Simulation summary

We ran DFT-r2SCAN on MgZrPd (space group P-62m) and found that its mean Mg Bader volume is 6.2 Å^3, its mean Zr Bader volume is 17.5 Å^3 and its mean Pd Bader volume is 33.3 Å^3.
We ran r2SCAN+U on BaAlCr2O8 (space group P1) and found that its mean Ba Bader volume is 23.8 Å^3, its mean Al Bader volume is 3.2 Å^3, its mean Cr Bader volume is 7.4 Å^3 and its mean O Bader volume is 15.7 Å^3.
When CsCuHfS3 (space group Cmcm) is calculated with DFT-r2SCAN, the mean Cs Bader volume is 34.9 Å^3, the mean Cu Bader volume is 12.6 Å^3, the mean Hf Bader volume is 12.3 Å^3 and the mean S Bader volume is 27.7 Å^3.
We ran DFT-r2SCAN on M23C6-type Cr21Mo2C6 and found that its mean Mo Bader volume is 15.5 Å^3, its mean Cr Bader volume is 10.3 Å^3 and its mean C Bader volume is 9.9 Å^3.
We ran DFT-r2SCAN on MgFe2Rh3 (space group P4/mmm) and found that its mean Mg Bader volume is 5.2 Å^3, its mean Fe Bader volume is 10.3 Å^3 and its mean Rh Bader volume is 19.2 Å^3.
We ran r2SCAN+rVV10 on C12H19Cl2N3OPd (space group P-1) and found that its mean N Bader volume is 13.1 Å^3, its mean H Bader volume is 6.2 Å^3, its mean Pd Bader volume is 18.7 Å^3, its mean C Bader volume is 8.7 Å^3, its mean O Bader volume is 16.1 Å^3 and its mean Cl Bader volume is 32.5 Å^3.
We ran DFT-r2SCAN on Ir5LaSi2 (space group Immm) and found that its mean La Bader volume is 18.9 Å^3, its mean Ir Bader volume is 19.0 Å^3 and its mean Si Bader volume is 8.1 Å^3.
When TlCs3Cl6 (space group P21/c) is calculated with r2SCAN+rVV10, the mean Cs Bader volume is 39.1 Å^3, the mean Tl Bader volume is 17.5 Å^3 and the mean Cl Bader volume is 35.6 Å^3.
We ran r2SCAN+U on PuFeCaO6 (space group P-31c) and found that its mean Ca Bader volume is 12.3 Å^3, its mean Fe Bader volume is 7.7 Å^3, its mean Pu Bader volume is 13.0 Å^3 and its mean O Bader volume is 14.7 Å^3.
We ran DFT-r2SCAN on Ru4Hf3Sc (space group Pmmm) and found that its mean Sc Bader volume is 9.9 Å^3, its mean Hf Bader volume is 12.9 Å^3 and its mean Ru Bader volume is 21.3 Å^3.
We ran DFT-r2SCAN on Al3Au2AgY2Ca (space group Amm2) and found that its mean Ca Bader volume is 13.3 Å^3, its mean Y Bader volume is 16.0 Å^3, its mean Ag Bader volume is 29.9 Å^3, its mean Au Bader volume is 33.1 Å^3 and its mean Al Bader volume is 16.1 Å^3.
We ran DFT-r2SCAN on SnAg3Sb (space group P21/m) and found that its mean Ag Bader volume is 19.0 Å^3, its mean Sn Bader volume is 22.8 Å^3 and its mean Sb Bader volume is 27.7 Å^3.
We ran r2SCAN+rVV10 on Ba6IrS2I3 (space group C2/m) and found that its mean Ba Bader volume is 29.8 Å^3, its mean Ir Bader volume is 45.2 Å^3, its mean S Bader volume is 37.4 Å^3 and its mean I Bader volume is 52.6 Å^3.
We ran DFT-r2SCAN on AlScB4 (space group Cmmm) and found that its mean Sc Bader volume is 9.7 Å^3, its mean Al Bader volume is 4.2 Å^3 and its mean B Bader volume is 10.5 Å^3.
When Sr3In2F12 (space group P4/mbm) is calculated with DFT-r2SCAN, the mean Sr Bader volume is 16.2 Å^3, the mean In Bader volume is 10.3 Å^3 and the mean F Bader volume is 13.1 Å^3.
We ran DFT-r2SCAN on Co9Nb2Y (space group R-3m) and found that its mean Y Bader volume is 13.6 Å^3, its mean Nb Bader volume is 14.8 Å^3 and its mean Co Bader volume is 12.9 Å^3.
When TmCo2Ge2 (space group I4/mmm) is calculated with DFT-r2SCAN, the mean Tm Bader volume is 15.0 Å^3, the mean Co Bader volume is 13.3 Å^3 and the mean Ge Bader volume is 17.4 Å^3.
We ran DFT-r2SCAN on Zr4Si3Sb5 (space group P-4m2) and found that its mean Zr Bader volume is 14.8 Å^3, its mean Si Bader volume is 20.1 Å^3 and its mean Sb Bader volume is 27.2 Å^3.
We ran DFT-r2SCAN on La3CoNi (space group C2/m) and found that its mean La Bader volume is 28.1 Å^3, its mean Co Bader volume is 22.7 Å^3 and its mean Ni Bader volume is 21.1 Å^3.
When Sn2FeY2 (space group C2/m) is calculated with DFT-r2SCAN, the mean Y Bader volume is 17.9 Å^3, the mean Fe Bader volume is 19.2 Å^3 and the mean Sn Bader volume is 33.0 Å^3.
When Ga5AuTe8 (space group C2) is calculated with r2SCAN+rVV10, the mean Au Bader volume is 28.5 Å^3, the mean Ga Bader volume is 18.3 Å^3 and the mean Te Bader volume is 38.3 Å^3.
When Ni2Mg2Ca (space group I4/mmm) is calculated with DFT-r2SCAN, the mean Ca Bader volume is 14.6 Å^3, the mean Mg Bader volume is 7.7 Å^3 and the mean Ni Bader volume is 32.2 Å^3.
When BaSrSiS4 (space group P21/m) is calculated with r2SCAN+rVV10, the mean Ba Bader volume is 26.9 Å^3, the mean Sr Bader volume is 18.6 Å^3, the mean Si Bader volume is 5.4 Å^3 and the mean S Bader volume is 31.8 Å^3.
When Cu3Ag17 (space group P1) is calculated with DFT-r2SCAN, the mean Cu Bader volume is 13.4 Å^3 and the mean Ag Bader volume is 17.0 Å^3.
We ran r2SCAN+rVV10 on C7H10N2 (space group P21/c) and found that its mean C Bader volume is 10.2 Å^3, its mean H Bader volume is 5.4 Å^3 and its mean N Bader volume is 15.1 Å^3.
We ran r2SCAN+U on CsGdFeO3 (space group P21/m) and found that its mean Cs Bader volume is 35.2 Å^3, its mean Gd Bader volume is 15.1 Å^3, its mean Fe Bader volume is 11.1 Å^3 and its mean O Bader volume is 17.2 Å^3.
We ran r2SCAN+rVV10 on PuPa3K3Te8 (space group R-3m) and found that its mean K Bader volume is 22.5 Å^3, its mean Pa Bader volume is 24.0 Å^3, its mean Pu Bader volume is 23.9 Å^3 and its mean Te Bader volume is 49.6 Å^3.
We ran r2SCAN+rVV10 on C6H14Cl6N2Pt (space group R-3m) and found that its mean N Bader volume is 8.2 Å^3, its mean H Bader volume is 5.0 Å^3, its mean Pt Bader volume is 14.2 Å^3, its mean C Bader volume is 7.9 Å^3 and its mean Cl Bader volume is 27.9 Å^3.
When SrBiC2O6 (space group C2/c) is calculated with DFT-r2SCAN, the mean Sr Bader volume is 15.9 Å^3, the mean Bi Bader volume is 24.1 Å^3, the mean C Bader volume is 3.0 Å^3 and the mean O Bader volume is 14.7 Å^3.
We ran DFT-r2SCAN on Pd3Ga7 (space group Im-3m) and found that its mean Pd Bader volume is 19.0 Å^3 and its mean Ga Bader volume is 16.0 Å^3.
When HgAgGd2 (space group Fm-3m) is calculated with DFT-r2SCAN, the mean Gd Bader volume is 19.9 Å^3, the mean Ag Bader volume is 28.9 Å^3 and the mean Hg Bader volume is 32.6 Å^3.
When Ni2Zn3Si (space group Fd-3m) is calculated with DFT-r2SCAN, the mean Ni Bader volume is 12.1 Å^3, the mean Zn Bader volume is 12.8 Å^3 and the mean Si Bader volume is 11.6 Å^3.